First-principles data

Li₂ZnSiSe₄ in I4̄; r²SCAN; energy separation between the two highest valence bands 0.10 eV
LiHf₃S₆ in P3̄m1; r²SCAN+rVV10; Drude plasma frequency for E ∥ b 3.35 eV; unscreened plasma frequency along c 0.24 eV; plasma frequency maximized over polarization directions 3.35 eV
Sr₂Ni₂As₂N in C2/m; r²SCAN; Drude plasma frequency 3.16 eV; r.m.s. Fermi speed 3.63 ×10⁵ m/s; interconnect figure of merit ρλ 18.8 ×10⁻¹⁶ Ω m²; lowest free-carrier plasma energy 1.62 eV; ωp,max 3.85 eV; electrical resistivity times electron mean free path (ρ·λ) for transport along the best axis 13.3 ×10⁻¹⁶ Ω m²
Ba₂Te₃ in P1̄, conduction electrons; r²SCAN with spin–orbit coupling (remark: The undoped crystal's own electrons and holes change the coefficient by 10 μV/K or more up to 10¹⁸ per cm³ at 900 K, and the second set's often at heavier doping and lower temperature too. Those values hang on the gap, and on giving electrons and holes the same relaxation time. r2SCAN usually makes a gap too narrow. HSE06 gives these bands a gap of 1.41 eV); peak thermoelectric power factor per relaxation time at room temperature 17 ×10¹⁰ W/(m K² s); peak thermoelectric power factor per relaxation time at 600 K 48 ×10¹⁰ W/(m K² s); peak thermoelectric power factor per relaxation time at 900 K 83 ×10¹⁰ W/(m K² s)
Ta₅Mo₄Ir in P4/mmm; r²SCAN; average Bader volume of Ta 14.9 Å^3; average Bader volume of Mo 17.6 Å^3; average Bader volume of Ir 20.6 Å^3
Rh₂InP in Pmmn; r²SCAN; reflectance at 450 nm 49 %; reflectance at 550 nm 53 %; reflectance at 633 nm 53 %; reflectance at 650 nm 53 %
Sc₂Mg₃Al₃ in Pm; r²SCAN; 3d-projected electron count per Sc site in the occupied bands 2.2; occupied Sc 3d band center relative to the Fermi level -1.42 eV; 3p-projected electron count per Al site in the occupied bands 2.8; occupied Al 3p band center relative to the Fermi level -2.56 eV
SbAs₃Se₆ in P2₁/m; HSE06 with spin–orbit coupling; intrinsic Seebeck coefficient at 600 K with DOS scattering -704 μV/K; intrinsic Seebeck coefficient at 900 K with DOS scattering -488 μV/K
tetragonal rutile SnO₂; r²SCAN; ⟨ε_static⟩ 11.0; average polar optical phonon (POP) energy 71 meV; mean phonon frequency 48 meV [experimental value: static permittivity = 9 (ceramic)]
Ba8RhAgAu2 in P2/m; r²SCAN; Bader partial charge averaged over Ba sites 0.90 e; Bader partial charge averaged over Rh sites -2.07 e; Bader partial charge averaged over Ag sites -1.59 e; Bader partial charge averaged over Au sites -1.76 e
CsKLiH₃ in P2₁/m; r²SCAN; modulus of the potassium nuclear quadrupole coupling e²Qq/h 1.73 MHz; K NQR frequency ν_NQR (highest line) 0.955 MHz; principal EFG component Vzz at the Li site -0.22 ×10²¹ V/m²; electric field gradient asymmetry η at the lithium nucleus 0.76; modulus of the lithium nuclear quadrupole coupling e²Qq/h 0.216 MHz; Li NQR frequency ν_NQR (highest line) 0.118 MHz
Au₄ZnAl in C2/c; r²SCAN; Drude plasma frequency 6.17 eV; r.m.s. Fermi speed 9.85 ×10⁵ m/s; interconnect figure of merit ρλ 13.4 ×10⁻¹⁶ Ω m²; lowest free-carrier plasma energy 5.41 eV; ωp,max 6.70 eV; electrical resistivity times electron mean free path (ρ·λ) for transport along the best axis 12.1 ×10⁻¹⁶ Ω m²